ZrHfGa6 in P4/mmm
functional: DFT-LDA
unit cell volume: 129.4 Å³
number of formula units Z: 1

Nb$_3$Pd intermetallic in Cmmm
functional: GGA-PBEsol
volume of the conventional unit cell (8 atoms): 133.4 Å³

C1 Nb2 Se2 in C2/m
functional: HSE06+D3(BJ)
unit cell volume (10 atoms): 161.5 Å³

Al2 As2 In1 P1 in Imm2
functional: GFN1-xTB (tight binding)
unit cell volume: 274.2 Å³
number of formula units Z: 2

Ge1 Sb2 Te4 in I-4m2
functional: PET-OMAD-S (machine-learned potential)
volume of the conventional unit cell: 427.8 Å³
number of formula units Z: 2

rubidium potassium plutonium bromide (Rb$_2$KPuBr$_6$) in P2$_1$/c
functional: r2SCAN+U
cell volume (20 atoms): 783.0 Å³

NbSiC2 in P63mc
functional: r2SCAN+rVV10+SOC
unit cell volume (Z = 2): 98.00 Å³

cubic perovskite KNbO$_3$
functional: r2SCAN meta-GGA
cell volume V: 63.81 Å³
number of formula units Z: 1

Mg3 S2 Te2 Zn1 in Pmm2
functional: GGA-PBEsol
unit cell volume: 210.9 Å³
number of formula units Z: 1

TiSi2O6 in C2
functional: r2SCAN meta-GGA
unit cell volume (18 atoms): 257.6 Å³
volume per atom: 14.31 Å³

Ag$_5$Sn intermetallic in R32
functional: r2SCAN meta-GGA
cell volume (hexagonal axes, 18 atoms): 328.2 Å³

C2 Si1 W1 in R3m
functional: GGA-PBEsol
unit-cell volume (hexagonal axes, Z = 3): 138.1 Å³

rhodium telluride (Rh$_3$Te$_2$) in Cmcm
functional: PET-OMat-S (machine-learned potential)
unit-cell volume (20 atoms): 365.7 Å³

Ge3 P1 Ta4 in C2
functional: r2SCAN meta-GGA
unit cell volume (16 atoms): 275.7 Å³

Nb5Ni in Cmmm
functional: r2SCAN meta-GGA
unit-cell volume (12 atoms): 201.1 Å³

Ta$_3$Ir$_6$Cu$_2$Au intermetallic in Immm
functional: r2SCAN meta-GGA
unit-cell volume: 356.2 Å³
number of formula units Z: 2
volume per atom: 14.84 Å³

GeBiTe3 in R-3
functional: rVV10
cell volume V (hexagonal axes): 1043 Å³
number of atoms in the cell: 30

Lu2ScCo3C6 in C2
functional: r2SCAN+rVV10
unit cell volume: 261.8 Å³
number of atoms in the cell: 24
volume per atom: 10.91 Å³

Nb$_4$AlC$_3$ MAX phase
functional: r2SCAN meta-GGA
unit cell volume (16 atoms): 207.7 Å³

CoCuAs in F-43m
functional: PET-OMat-S (machine-learned potential)
unit cell volume (Z = 4): 169.9 Å³

Zr6C2N in P-31m
functional: SevenNet-0 (machine-learned potential)
cell volume: 154.5 Å³
number of atoms in the cell: 9

Na3Ga in P4/mmm
functional: r2SCAN meta-GGA
unit cell volume (Z = 1): 117.7 Å³

Zr4AsP3 in R-3m
functional: r2SCAN meta-GGA
unit cell volume (hexagonal axes): 455.0 Å³
number of formula units Z: 3

lanthanum cadmium copper silicide (La$_2$CdCuSi$_2$) in P-6m2
functional: DFT-LDA
unit cell volume: 131.8 Å³
number of formula units Z: 1

wurtzite-kesterite Ag$_2$ZnSiS$_4$
functional: r2SCAN meta-GGA
cell volume V (16 atoms): 333.4 Å³
volume per atom: 20.84 Å³

Cd2 Si1 Te4 in I-42m
functional: HSE06 hybrid DFT
volume of the conventional unit cell: 490.1 Å³
number of atoms in the cell: 14

europium gold zinc antimonide (Eu$_3$Au$_2$Zn$_2$Sb$_4$) in P-3m1
functional: r2SCAN+rVV10
volume of the conventional unit cell: 288.4 Å³
number of formula units Z: 1

Ta$_3$VRe$_2$Al$_2$ intermetallic in C2
functional: r2SCAN meta-GGA
unit cell volume: 249.3 Å³
number of atoms in the cell: 16

SrLa$_3$ intermetallic in Pm-3m
functional: DFT-LDA
conventional cell volume: 141.3 Å³
number of formula units Z: 1

C15 CaAl$_2$ in Fd-3m
functional: MACE-MPA-0 (a learned potential that was trained on PBE), at its own relaxed structure and not DFT's
cell volume V (Z = 8): 508.1 Å³

CeFe₂Ga₃ in P6/mmm, #191
functional: PET-OMat-S (machine-learned potential)
conventional cell volume (Z = 1): 99.50 Å³
volume per atom: 16.58 Å³

sodium arsenide (NaAs) in P4/mmm
functional: PBEsol+D3(BJ)
cell volume: 36.92 Å³
number of atoms in the cell: 2